CsGaSe2 [#15], external pressure of 1 GPa | r2SCAN50 | computed band gap Eg: 6.02 eV